First-principles data

With r2SCAN, we obtain for PtNi6Cr2 [C2/m] a states at the Fermi level of 1.13 per eV per atom. With r2SCAN, we obtain for a cobalt dopant on an indium site in CuAu-ordered copper indium sulfide [P-4m2] (1 out of 8) (remark: doubtful: the moment doesn't fit the electron count, so bands are partly filled on this k-mesh) a net spin moment of the cell of 2.889 μB and a largest spin moment on one atom of 2.316 μB. With r2SCAN, we obtain for InIrGe [P4/nmm] a theoretical band gap with spin-orbit coupling of 0.00 eV. With r2SCAN, we obtain for PdAg6Au12 [R-3] a volume of 17.3 Å³/atom.